Calculated properties

When a 2D sheet of TiSe₂ (titanium(IV) selenide) (bilayer, 180° twist, Se on top of Ti) is calculated with PBE+D3(BJ), the electron affinity is 5.7 eV.